rhombohedral Ti2CoAl3 (R-3m, #166); hybrid DFT (HSE06); lowest optical phonon frequency at Γ (imaginary shown as negative): 113.7 cm^-1